DFT results

Gd3Sc2Al3O12 in Ia-3d
functional: PBEsol, at the ground state's structure
estimated depth of Ce³⁺'s 5d level below the conduction band: 0.54 eV

O6 Sb1 Ti1 Y1 in P312
functional: HSE06
computed least direct gap: 4.79 eV